Computed values

GaSiTe3 (P-31m, trigonal) | HSE06+SOC | undoped conductivity σ along lattice vector a divided by scattering time τ at 300 K 0.00084 ×10¹⁸ per Ω m s | undoped conductivity σ along lattice vector a divided by scattering time τ at 600 K 0.13 ×10¹⁸ per Ω m s | undoped conductivity σ along lattice vector a divided by scattering time τ at 900 K 0.90 ×10¹⁸ per Ω m s | undoped electrical conductivity over relaxation time along the c axis at 300 K 0.00037 ×10¹⁸ per Ω m s | undoped electrical conductivity over relaxation time along the c axis at 600 K 0.063 ×10¹⁸ per Ω m s | undoped electrical conductivity over relaxation time along the c axis at 900 K 0.55 ×10¹⁸ per Ω m s